Simulation summary

At the OFR2 level, HfZrMoSi2 (Cmmm) shows a cell volume V (20 atoms) of 332.4 Å³.
According to HSE06, Mg3Hg2SeTe4 (No. 160) has a cell volume V (hexagonal axes, 30 atoms) of 987.0 Å³ and a volume per atom of 32.90 Å³.
According to WC, HfTiNbZn (No. 99) has a cell volume V (Z = 1) of 68.72 Å³ and a volume per atom of 17.18 Å³.
According to r²SCAN, Ag8In8OTe15 (No. 5) has a cell volume V of 2081 Å³ and a number of atoms in the cell of 64.
According to r²SCAN, Sc2PdCu2 (No. 139) has a cell volume V (10 atoms) of 160.7 Å³.
According to PBEsol, K2ZrTaO6 (No. 225) has a cell volume V (40 atoms) of 542.0 Å³ and a volume per atom of 13.55 Å³.
According to r²SCAN+rVV10, Bi2Se2S (R3m) has a cell volume V (hexagonal axes) of 421.4 Å³ and a number of formula units Z of 3.
At the r²SCAN level, PdAgCd2 (No. 123) shows a cell volume V of 71.36 Å³ and a number of formula units Z of 1.
At the PET-OMat-S (machine-learned potential) level, K2PtC2 (No. 164) shows a cell volume V of 122.9 Å³, a number of atoms in the cell of 5 and a volume per atom of 24.58 Å³.
At the PBE level, ilmenite-type magnesium metastannate shows a cell volume V (hexagonal axes) of 351.3 Å³ and a number of formula units Z of 6.
According to r²SCAN, TiTaGeC (No. 186) has a cell volume V (Z = 2) of 109.3 Å³.
At the PBEsol level, Pt2AcO4 (No. 88) shows a cell volume V (Z = 4) of 380.0 Å³.
According to r²SCAN, YGeSi (No. 63) has a cell volume V of 250.8 Å³ and a number of formula units Z of 4.
At the r²SCAN+rVV10 level, sodium indium tungstate (NaInW2O8) (No. 13) shows a cell volume V (24 atoms) of 291.6 Å³.
According to optB88-vdW, TiSi2O6 (No. 21) has a cell volume V of 283.8 Å³ and a number of atoms in the cell of 18.
According to r²SCAN, Ba4Bi2O (No. 107) has a cell volume V (14 atoms) of 530.3 Å³.
At the r²SCAN level, Ga2AlInN2As2 (No. 6) shows a cell volume V of 137.2 Å³, a number of formula units Z of 1 and a volume per atom of 17.15 Å³.
According to PBE0, Cs2SrCl4 (No. 139) has a cell volume V of 561.3 Å³ and a number of formula units Z of 2.
According to CHGNet 0.3.0+D3(BJ) (machine-learned potential), Pb2TiSnO6 (No. 123) has a cell volume V (10 atoms) of 131.0 Å³ and a volume per atom of 13.10 Å³.
At the PBE level, Ta2NbCo9 (No. 164) shows a cell volume V (12 atoms) of 143.7 Å³.
According to LDA, RbW2O6 (No. 227) has a cell volume V of 1079 Å³ and a number of formula units Z of 8.
At the SCAN+rVV10 level, Au2SiTe3 (No. 36) shows a cell volume V of 719.0 Å³, a number of atoms in the cell of 24 and a volume per atom of 29.96 Å³.
According to r²SCAN, Y5Pt3 (No. 130) has a cell volume V of 788.2 Å³, a number of formula units Z of 4 and a volume per atom of 24.63 Å³.
At the r²SCAN level, V3Al2C (No. 213) shows a cell volume V of 292.6 Å³ and a number of atoms in the cell of 24.